ZnPb3STe3 in R3m, #160 by r²SCAN -> unit cell volume (hexagonal axes) 879.2 Å³, number of atoms in the cell 24
ZnUSr2O6 in Fm-3m, #225 by PBEsol+U -> unit cell volume 557.4 Å³, number of formula units Z 4